First-principles data

YAH (yttrium orthoaluminate) was studied in PET-OMat-S (machine-learned potential), where its cell volume V equals 120.0 Å³ and its number of formula units Z equals 2.